Computed values

crystal & space group & functional & result \\
\hline
Hf2ZrN & Pnna & DFT (r2SCAN) & ⟨q_Bader⟩(Hf) 0.58 e; ⟨q_Bader⟩(Zr) 0.83 e; ⟨q_Bader⟩(N) -1.99 e \\
CaMnO3 & No. 74 & r2SCAN+U & ⟨q_Bader⟩(Ca) 1.61 e; ⟨q_Bader⟩(Mn) 2.03 e; ⟨q_Bader⟩(O) -1.21 e \\
Br6CdMgSr & No. 163 & r2SCAN+rVV10 & ⟨q_Bader⟩(Sr) 1.61 e; ⟨q_Bader⟩(Mg) 1.72 e; ⟨q_Bader⟩(Cd) 1.11 e; ⟨q_Bader⟩(Br) -0.74 e \\
Ba7BiSe5 & No. 63 & r2SCAN+rVV10 & ⟨q_Bader⟩(Ba) 1.33 e; ⟨q_Bader⟩(Bi) -1.87 e; ⟨q_Bader⟩(Se) -1.46 e \\
Cl6HgRbU & No. 163 & r2SCAN+rVV10 & ⟨q_Bader⟩(Rb) 0.91 e; ⟨q_Bader⟩(Hg) 0.11 e; ⟨q_Bader⟩(U) 2.48 e; ⟨q_Bader⟩(Cl) -0.58 e \\
Al3TiV12 & No. 47 & DFT (r2SCAN) & ⟨q_Bader⟩(Ti) 0.70 e; ⟨q_Bader⟩(V) 0.06 e; ⟨q_Bader⟩(Al) -0.46 e \\
Pd5Te & Cmmm & DFT (r2SCAN) & ⟨q_Bader⟩(Pd) -0.08 e; ⟨q_Bader⟩(Te) 0.42 e \\
CoMgNiO4 & No. 74 & r2SCAN+U & ⟨q_Bader⟩(Mg) 1.74 e; ⟨q_Bader⟩(Ni) 1.45 e; ⟨q_Bader⟩(Co) 1.54 e; ⟨q_Bader⟩(O) -1.18 e \\
BaFrNbS4 & No. 11 & r2SCAN+rVV10 & ⟨q_Bader⟩(Fr) 0.85 e; ⟨q_Bader⟩(Ba) 1.51 e; ⟨q_Bader⟩(Nb) 1.89 e; ⟨q_Bader⟩(S) -1.06 e \\
C19H16N2OS & P1 & r2SCAN+rVV10 & ⟨q_Bader⟩(C) 0.10 e; ⟨q_Bader⟩(H) 0.12 e; ⟨q_Bader⟩(O) -1.16 e; ⟨q_Bader⟩(N) -1.30 e; ⟨q_Bader⟩(S) -0.02 e \\
Ca6Cl2IN3 & No. 164 & DFT (r2SCAN) & ⟨q_Bader⟩(Ca) 1.45 e; ⟨q_Bader⟩(N) -2.04 e; ⟨q_Bader⟩(I) -0.82 e; ⟨q_Bader⟩(Cl) -0.87 e \\
Al5Ba2Ga3 & No. 72 & DFT (r2SCAN) & ⟨q_Bader⟩(Ba) 1.17 e; ⟨q_Bader⟩(Ga) -1.47 e; ⟨q_Bader⟩(Al) 0.41 e \\
C5SSc12 & No. 12 & DFT (r2SCAN) & ⟨q_Bader⟩(Sc) 1.14 e; ⟨q_Bader⟩(C) -2.40 e; ⟨q_Bader⟩(S) -1.72 e \\
Mg5Rh6Zn & No. 71 & DFT (r2SCAN) & ⟨q_Bader⟩(Mg) 1.59 e; ⟨q_Bader⟩(Rh) -1.38 e; ⟨q_Bader⟩(Zn) 0.33 e \\
FHfRbSe2 & No. 11 & r2SCAN+rVV10 & ⟨q_Bader⟩(Rb) 0.85 e; ⟨q_Bader⟩(Hf) 2.28 e; ⟨q_Bader⟩(Se) -1.18 e; ⟨q_Bader⟩(F) -0.78 e \\
B2Co5GeZn2 & No. 127 & DFT (r2SCAN) & ⟨q_Bader⟩(Co) -0.09 e; ⟨q_Bader⟩(Zn) 0.55 e; ⟨q_Bader⟩(Ge) -0.01 e; ⟨q_Bader⟩(B) -0.32 e \\